Task: estimate the PBEsol result for Cu4Hg2SiGeS8 [Pm].
Answer: volume 19.1 Å³ per atom

Task: estimate the HSE06 result for iron oxychloride [#59] (remark: in its own antiferromagnetic order).
Answer: net magnetic moment 0.00 μB per atom

Q: What does HSE06 give for the aluminum–vacancy complex (AlSi–VSi) in 3C-silicon carbide (remark: Al_Si–v_Si(0) can rearrange into a lower defect; Al_Si–v_Si(-1) can rearrange into a lower defect; Al_Si–v_Si can rearrange into a lower defect)?
A: The transition level above valence band (0/-1) is 0.68 eV and the transition level below conduction band (0/-1) is 1.55 eV.

Task: estimate the r2SCAN result for fluorine incorporated on the oxygen sublattice (F_O) (next to 1 Sc and 2 V) in Sc2V3O8 [#12] (substitution level 1/16).
Answer: lattice constant a 10.61 Å, lattice constant b 5.825 Å, lattice constant c 4.923 Å, mean distance from the doped site to its 3 nearest neighbours 2.095 Å and change in volume per atom 1.246 %

Q: What does N12 give for a (010)-oriented surface of BaCaNi [#11] (6.2 Å thick film)?
A: The work function is 2.15 eV.

Task: estimate the LDA result for WTi2Al [P42/mmc] (on the lattice of WMo2Al).
Answer: density of states within about 0.2 eV of the Fermi level 1.405 states/eV per atom

Task: estimate the HSE06 result for the O 1s core level of M-fergusonite lutetium niobate.
Answer: binding energy from the valence band top 526.48 eV

Task: estimate the r2SCAN result for a (311)-oriented surface of Ag3TaTe4 [#215] (remark: may be polar).
Answer: surface energy 0.42 J/m²

Q: What does HSE06 give for MnAsSe [#14]?
A: The calculated gap of one spin is 1.69 eV.

Task: estimate the r2SCAN+rVV10 result for TlAc3O6 [#36].
Answer: formation energy -2.99 eV per atom

Task: estimate the r2SCAN result for Y2Fe2CP2 [#12].
Answer: resistivity times mean free path along worst axis 37.6 ×10⁻¹⁶ Ω m²

Task: estimate the r2SCAN result for Mg2Pd6Ag [#136].
Answer: unscreened plasma energy of free electrons 3.91 eV, least unscreened plasma energy over polarisations 2.87 eV, plasmonic quality −ε1/ε2 at 633 nm 0.42, sunlight absorbed by an opaque piece 36 %, daylight through a 10 nm film 28 % and width of hyperbolic range 0.00 eV

Q: What does r2SCAN give for Os3AlSi2 [#123]?
A: The resistivity times mean free path along worst axis is 11.3 ×10⁻¹⁶ Ω m².

Task: estimate the HSE06 result for magnesium incorporated on the scandium sublattice (MgSc) in orthorhombic scandium tungstate.
Answer: transition level above valence band (+1/-1) 0.91 eV and transition level below conduction band (+1/-1) 4.83 eV

Task: estimate the r2SCAN result for Sr4Zn2In [#166].
Answer: permittivity at 633 nm (ε1) -7.2 and permittivity at 633 nm (ε2) 9.5

Task: estimate the r2SCAN result for nacaphite (Na2Ca(PO4)F).
Answer: formation energy -2.90 eV per atom